GFN1-xTB (tight binding) run on trigonal SbAl3As4 (P3m1) finished: unit-cell volume = 185.7 Å³, number of formula units Z = 1
r2SCAN+D3 run on chalcopyrite-type zinc tin diphosphide finished: cell volume = 356.2 Å³, number of formula units Z = 4, volume per atom = 22.26 Å³
DFT (r2SCAN) run on MgV2Ir3 (P4/mmm) finished: unit cell volume = 85.20 Å³, number of formula units Z = 1
r2SCAN+U run on trigonal TaCoNaO4 (P3) finished: volume of the conventional unit cell (63 atoms) = 751.6 Å³
DFT (r2SCAN) run on Hf2NiGe2 (C2/m) finished: cell volume (Z = 4) = 326.8 Å³
rVV10 run on orthorhombic Mo2TiNbTe8 (Pmm2) finished: unit cell volume = 327.0 Å³, number of atoms in the cell = 12
GFN1-xTB (tight binding) run on hexagonal ordered Si0.5Ge0.5 (P63mc) finished: unit cell volume (12 atoms) = 277.7 Å³
GFN1-xTB (tight binding) run on rhombohedral GaB4P5 (R3m) finished: unit cell volume (hexagonal axes, Z = 3) = 417.7 Å³
DFT (r2SCAN) run on cubic InNaCs2F6 (Fm-3m) finished: unit-cell volume (40 atoms) = 701.9 Å³
DFT (r2SCAN) run on tetragonal lithium gallium sulfide (I-42d) finished: cell volume V (16 atoms) = 319.6 Å³
DFT (PBE) run on monoclinic SrBa3O2Br4 (Cm) finished: unit-cell volume = 640.2 Å³, number of formula units Z = 2, volume per atom = 32.01 Å³
DFT (r2SCAN) run on monoclinic SnZnP4O12 (C2/c) finished: volume of the conventional unit cell (72 atoms) = 982.1 Å³